First-principles data

amorphous Sb$_{0.49}$Te$_{0.51}$ by r2SCAN+rVV10 (remark: a learned potential made the glass; its conductivities tend to be high) → Cahill-Pohl lower limit to the thermal conductivity at 300 K 0.24 W/(m K), glass-limit thermal conductivity from Cahill's formula for T ≫ Θ$_{D}$ 0.24 W/(m K), longitudinal wave velocity 2.27 km/s, shear wave velocity 1.21 km/s